First-principles data

CaB₂C₆ (P6/mmm)
functional: DFT (r2SCAN)
unit-cell volume: 103.0 Å³
number of atoms in the cell: 9

WHfS₂Se₂ (R3m)
functional: rVV10
cell volume V (hexagonal axes, Z = 3): 391.6 Å³